Sr2P (Fd-3m, cubic) was studied in DFT (PBEsol), where its enthalpy of formation equals -0.9 eV per atom.
PtIrMg4Si2 (P-6m2, hexagonal) was studied in r²SCAN+SOC, where its enthalpy of formation equals -0.7 eV per atom.
Sc4GeO8 (C2/m, monoclinic) was studied in MACE-MPA-0 (machine-learned potential), where its enthalpy of formation equals -3.2 eV per atom.
K2Mo2O5(C2O4)2·2H2O (P2_1/c, monoclinic) was studied in r²SCAN+U+rVV10, where its enthalpy of formation equals -1.6 eV per atom.
Within DFT (r2SCAN), MnNiZn (Cmcm) is found to have an enthalpy of formation of -0.2 eV per atom.
VO3 (C2/m, monoclinic) was studied in r²SCAN+rVV10, where its enthalpy of formation equals -2.2 eV per atom.
Ac4Ni3Pt2Hf5Ge4As2F10 (R3m) was studied in hybrid DFT (HSE06), where its enthalpy of formation equals -2.5 eV per atom.
MoSc6O12 (R-3, rhombohedral) was studied in DFT (r2SCAN), where its enthalpy of formation equals -3.5 eV per atom.
LuAg2 (I4/mmm) was studied in SCAN, where its enthalpy of formation equals -0.4 eV per atom.
LiNaTe (Pnma, orthorhombic) was studied in HSE06+D3, where its enthalpy of formation equals -1.2 eV per atom.
ReLiO4 (P4_2/nmc, tetragonal) was studied in DFT (r2SCAN), where its enthalpy of formation equals -2.0 eV per atom. Experimentally, ReLiO4 (phase not stated) has a formation enthalpy of -253.4 kcal/mol, or -1.831 eV/atom (298 K).
PtIrW2 (P4/mmm, tetragonal) was studied in OFR2, where its enthalpy of formation equals -0.2 eV per atom.
Within DFT (r2SCAN), Ti24CdBa15O64 (Cm, monoclinic) is found to have an enthalpy of formation of -3.3 eV per atom.
Au2Ba4O (P2_1/m, monoclinic) was studied in vdW-DF-C09 (remark: doubtful: it includes the strain energy of another functional's geometry), where its enthalpy of formation equals -1.1 eV per atom.
Within DFT (r2SCAN), K2AgAuH6 (I4/mmm) is found to have an enthalpy of formation of -0.2 eV per atom.
Within rev-vdW-DF2, H5AsCl2 (Imm2, orthorhombic) is found to have an enthalpy of formation of -0.2 eV per atom.
PbGd2F8 (C2/m) was studied in DFT (r2SCAN), where its enthalpy of formation equals -3.9 eV per atom.
Within optB88-vdW, ThLiNSe (R-3m, rhombohedral) is found to have an enthalpy of formation of -1.8 eV per atom.
Mn3Ta (Fm-3m, cubic) was studied in DFT (r2SCAN), where its enthalpy of formation equals 0.1 eV per atom.
Hf3Ni7 (P-1) was studied in DFT (r2SCAN), where its enthalpy of formation equals -0.5 eV per atom.
Within hybrid DFT (HSE06), RhPb15S32 (C2, monoclinic) is found to have an enthalpy of formation of -0.3 eV per atom.
Within rev-vdW-DF2, chalcopyrite CdSiAs2 (I-42d) is found to have an enthalpy of formation of -0.1 eV per atom. Experiment gives it a formation enthalpy of -74.5 kJ/mol.
Within DFT (r2SCAN), Ba2S2O8 (Pm, monoclinic) is found to have an enthalpy of formation of -2.0 eV per atom. As measured, BaSO4 (Pnma) has a formation enthalpy of -1473.2 kJ/mol (298 K).
Within hybrid DFT (HSE06), GaAl3P3As (Pmm2) (remark: doubtful: it includes the strain energy of another functional's geometry) is found to have an enthalpy of formation of -0.6 eV per atom.